crystal  symmetry  case  method  remark  result
Cu2MgO4  I41/amd, #141  temperature: 600 K  DFT-r2SCAN  -  frequency below which heat is carried in 100 nm grains (50%) 119 cm-1; frequency below which heat is carried in 100 nm grains (90%) 290 cm-1
HgThN  P4/nmm  -  DFT-r2SCAN  -  magnetic moment 0.00 μB/atom
RhSb2  P21/c  -  r2SCAN+SOC  The undoped crystal's own electrons and holes change the coefficient by 10 μV/K or more up to 10¹⁹ per cm³ at 300 K, up to 10²⁰ at 600 K and up to 10²⁰ at 900 K, and the second set's often at heavier doping and lower temperature too. Those values, of which some even have their sign reversed, hang on the gap, and on giving electrons and holes the same relaxation time. HSE06 gives these bands a gap of 0.14 eV  undoped Seebeck coefficient (third, 300 K) -58 μV/K; undoped Seebeck coefficient (third, 600 K) 58 μV/K; undoped Seebeck coefficient (third, 900 K) 60 μV/K
Li2CdSn  F-43m, #216  p-type carriers  r2SCAN+SOC  The undoped crystal's own electrons and holes change the coefficient by 10 μV/K or more up to 10²⁰ per cm³ at 300 K, up to 10²⁰ at 600 K and up to 10²⁰ at 900 K, and the second set's often at heavier doping and lower temperature too. Those values hang on the overlap, and on giving electrons and holes the same relaxation time. r2SCAN can close a real gap. HSE06 gives these bands no gap  highest power factor over relaxation time (300 K) 7.3 ×10¹⁰ W/(m K² s); highest power factor over relaxation time (600 K) 22 ×10¹⁰ W/(m K² s); highest power factor over relaxation time (900 K) 40 ×10¹⁰ W/(m K² s)
Pr3Ga3Ge2O10S3  P-62c  -  HSEsol  -  lattice constant a 10.008 Å; lattice constant c 7.354 Å
NiPt3  C2/m, #12  -  DFT-r2SCAN  metallic, and in good metals electrons carry most of the heat  bulk over shear modulus 2.86; longitudinal sound speed 4.39 km/s; transverse sound speed 2.14 km/s; mean sound speed 2.41 km/s; Debye temperature 294 K; minimum lattice thermal conductivity 0.82 W/(m K)
CaGd2Te4  P2/m, #10  -  r2SCAN+rVV10  -  mean Bader basin volume (Ca) 14.7 Å³; mean Bader basin volume (Gd) 18.7 Å³; mean Bader basin volume (Te) 47.5 Å³
CuNbS3  Pnma, #62  -  DFT-r2SCAN  -  strongest infrared line 158 cm-1; strongest infrared line's intensity 1285 km/mol; total infrared intensity 2361 km/mol; highest polar longitudinal frequency 440 cm-1
Mg7Sb  P-6m2  neutral Mg vacancy (site 1 of 3), 48-atom cell  r2SCAN+D3(BJ)  doubtful  density of states within about 0.4 eV of the Fermi level 0.393 states/eV per atom
(1 0 1)-oriented SrRh2As2 surface  I4/mmm, #139  outermost layer As, subsurface Rh  DFT-r2SCAN  -  outer atoms move out from slab middle (As) 0.03 Å
melt-quenched amorphous Si33.33O66.67  -  Cu_i center  DFT-HSE06  this method missed its lab check; a learned potential made the glass; HSE06 spreads holes too much in silica  standard deviation over sites of the vertical level above valence band (charge +2 to +1) 0.46 eV; standard deviation over sites of the vertical level above valence band (charge +1 to 0) 0.11 eV; standard deviation over sites of the vertical level above valence band (charge 0 to +1) 0.47 eV; standard deviation over sites of the vertical level above valence band (charge 0 to -1) 0.18 eV; standard deviation over sites of the vertical level above valence band (charge -1 to 0) 0.32 eV
Pd5Si2  C2/c  -  DFT-r2SCAN  -  electron phonon coupling lambda 0.38; three lowest branches share of lambda 35 %; superconducting temperature 0.12 K; superconducting temperature anisotropic 0.15 K; superconducting temperature by McMillan's formula 0.15 K; superconducting temperature by Allen and Dynes formula 0.15 K